| crystal | symmetry | method | remark | result |
|---|---|---|---|---|
| HfFe2Ni3 | Imm2 | HSE12s | doubtful: the cell isn't fully relaxed | unit cell volume 167.6 Å³; number of atoms in the cell 12 |
| BaSnGePN₅ | #19 | r2SCAN+rVV10 | - | unit cell volume (Z = 4) 520.2 Å³; volume per atom 14.45 Å³ |